DFT results

formula, space group, method, result
GaBiTe, "Pm, No. 6", r2SCAN+rVV10, calculated Eg (1L) 1.47 eV
Fe(OH)Br, C2/m, HSE06, calculated Eg (1L) 3.89 eV
Sb₂Te₂Se, "R3m, No. 160", r2SCAN+rVV10, calculated Eg (1L) 0.95 eV; calculated minimum direct band gap of the monolayer 0.97 eV
SnSe, "Pnma, No. 62", HSE06, calculated Eg (1L) 1.65 eV
C14H16CdN2O6, P21/c, HSE06, calculated Eg (1L) 4.87 eV
Nb₂AgF₁₂, "P1̄, No. 2", HSE06, calculated Eg (1L) 3.30 eV
WO2F2, Cc, r2SCAN+rVV10, calculated Eg (1L) 2.85 eV; calculated minimum direct band gap of the monolayer 3.77 eV; calculated monolayer band gap with spin-orbit coupling 2.81 eV
C₈H₇BaNO₅, "P1̄, No. 2", HSE06, calculated Eg (1L) 4.06 eV